Computed values

crystal	space group	method	remark	result
LuSiH$_4$Cl$_3$	R$\bar{3}$	PBE0	-	total spin moment per formula unit 0.00 μB
thallium tantalum sulfide (TlTaS$_3$)	P6$_3$mc	r2SCAN+rVV10	-	net moment per formula unit 0.00 μB
Ti2Pd5Cu	I4/mmm	PBEsol	other calculations of this phase find no net moment	net magnetic moment 0.95 μB/formula unit
silicon diiodide	P$\bar{3}$m1	r2SCAN+D4	-	net moment per formula unit 0.00 μB
Cu$_2$SiTe$_3$	Pnma	HSE06	-	magnetic moment per formula unit 0.00 μB
pyrochlore lutetium titanate	-	r2SCAN+rVV10	-	net moment 0.00 μB/formula unit
Co2NiAg3	P3m1	LDA	another spin order may be lower	net magnetic moment 3.90 μB/formula unit
La3Ni2Ge3	R-3m	r²SCAN	the magnetic order is undecided	total magnetic moment per formula unit 0.20 μB
W-Rh-Co compound WRh$_2$Co	Ama2	HSE06	another spin order may be lower	net moment 1.58 μB/formula unit
NiPdBi2	Pmma	r²SCAN	-	total spin moment 0.00 μB per formula unit
B$_{11}$O$_3$S$_9$	P3	r2SCAN+rVV10	-	magnetic moment 0.00 μB/formula unit
iridium tin boride (Ir$_6$Sn$_5$B$_2$)	P$\bar{6}$2m	r²SCAN	-	total magnetic moment per formula unit 0.00 μB
gadolinium nickel silicide (GdNiSi)	I4$_1$md	r²SCAN	another spin order may be lower	total magnetic moment per formula unit 7.29 μB
Zr-Cr-Fe-Pt compound Zr$_8$CrFe$_2$Pt	C222	r²SCAN	another spin order may be lower	net magnetic moment 2.69 μB/formula unit
lithium ruthenium arsenide (LiRuAs)	P4/nmm	r²SCAN	-	total magnetization per formula unit 0.00 Bohr magnetons
calcium iron molybdenum oxide (Ca$_3$Fe$_2$Mo$_2$O$_{12}$)	P1	r2SCAN+U	-	net moment per formula unit 0.00 μB
NaCu2TiO4	I-42m	r²SCAN	-	net moment 1.00 μB/formula unit
rubidium thallium oxide (Rb$_3$TlO$_3$)	C2/m	r2SCAN+rVV10	-	total spin moment 0.00 μB per formula unit
BaBiO$_2$F	Pmma	r2SCANh	-	magnetic moment per formula unit 0.00 μB
lithium hydrogen selenide	P4/nmm	r2SCAN+rVV10	-	total spin moment 0.00 μB per formula unit
Ba$_4$N$_2$HCl	R$\bar{3}$m	r2SCAN+rVV10	-	magnetic moment 0.00 μB/formula unit
cesium potassium hydride (CsKH$_2$)	P4/nmm	r2SCAN+rVV10	-	magnetic moment 0.00 μB per formula unit
copper gallium aluminum oxide (CuGaAlO$_4$)	P4$_1$22	r2SCAN+U	-	net moment 0.00 μB/formula unit
manganese indium iron oxide (Mn$_4$InFeO$_7$)	P6$_3$/mmc	PBE+U	-	magnetic moment per formula unit 0.00 μB